{"formula": "Ba4Sn3O10", "sg": "I4/mmm", "case": "interstitial H", "xc": "HSE06 hybrid DFT", "transition level ε(+/0) measured from the VBM [eV]": 3.11, "transition level ε(+/0) measured down from the CBM [eV]": 0.01}
{"formula": "Pr₃Sb₅O₁₂", "sg": "I-43m, cubic", "xc": "r2SCAN meta-GGA", "avg. on-site spring constant k of Pr [N/m]": 222, "avg. on-site spring constant k of Sb [N/m]": 307, "avg. on-site spring constant k of O [N/m]": 173}
{"formula": "Rb₂CuTaSe₄", "sg": "Fddd, orthorhombic", "case": "missing Ta atom, Δμ at the growth limit of lowest defect ΔHf", "xc": "r2SCAN+rVV10 with HSE06 band edges", "remark": "further charges may be stable", "formation energy (charge +3, Fermi level at VBM) [eV]": 1.42, "formation energy (charge +2, Fermi level at VBM) [eV]": 0.73, "formation energy (charge +1, Fermi level at VBM) [eV]": 0.58, "formation energy (charge 0, Fermi level at VBM) [eV]": 1.62, "formation energy (charge -1, Fermi level at VBM) [eV]": 3.23, "formation energy (charge -2, Fermi level at VBM) [eV]": 5.91}
{"formula": "SrCo₂Al₉", "sg": "P6/mmm, hexagonal", "case": "isolated Cu solute atom", "xc": "r2SCAN meta-GGA", "remark": "it replaces Co", "solution enthalpy at the solid solubility limit [eV]": 0.29, "volume change [Å³ per solute atom]": 3.9}
{"formula": "SbTe₂IO₁₂", "sg": "P-1, triclinic", "xc": "r2SCAN+rVV10", "elastic shear modulus [GPa]": 112, "elastic modulus [GPa]": 253}
{"formula": "cubic scandium(III) oxide", "case": "complex of Al on the Sc site and N on the O site", "xc": "HSE06 hybrid DFT", "remark": "shallow levels aren't counted", "lower limit of the stable charge-state range [e]": -1}
{"formula": "TaVN", "sg": "P3m1, trigonal", "case": "Mo on the Ta site, 1 in every 9 substituted", "xc": "r2SCAN+SOC", "N(E) within ~0.4 eV of EF [states/eV per atom]": 0.548}
{"formula": "W0.881Mo0.119S2", "sg": "P63/mmc", "case": "random alloy", "xc": "r2SCAN+rVV10", "enthalpy of mixing [meV/atom]": -0.7, "regular-solution coefficient of the mixing energy [eV per shared site]": -0.019, "D_calc [g/cc]": 7.25, "unit-cell volume increase over the Vegard value [%]": 0.0}
{"formula": "interface of HgZnTe (Hg fraction 0.0625) with MgSeTe (Te fraction 0.25), pseudomorphic on ZnTe(001)", "xc": "HSE06 + spin-orbit coupling", "ΔEc (MgSe₀.₇₅Te₀.₂₅ relative to Hg₀.₀₆₂₅Zn₀.₉₃₇₅Te) [eV]": -0.068, "ΔEv (Hg₀.₀₆₂₅Zn₀.₉₃₇₅Te relative to MgSe₀.₇₅Te₀.₂₅) [eV]": 1.219, "calculated band gap of Hg₀.₀₆₂₅Zn₀.₉₃₇₅Te [eV]": 1.778, "calculated band gap of MgSe₀.₇₅Te₀.₂₅ [eV]": 2.929}
{"formula": "AgHgSBr", "sg": "Pmma, orthorhombic", "xc": "r2SCAN + spin-orbit coupling", "thermoelectric power of the undoped crystal at 900 K with density-of-states scattering [μV/K]": -891}
{"formula": "Sm₂Ru₂O₇", "sg": "Fd-3m, cubic", "xc": "HSE06 hybrid DFT", "remark": "4f levels left out", "calculated direct gap Eg^dir [eV]": 1.76}
{"formula": "CClF₃ (R-13)", "sg": "Cmc2₁, orthorhombic", "xc": "HSE06 hybrid DFT", "calculated electronic band gap [eV]": 8.3}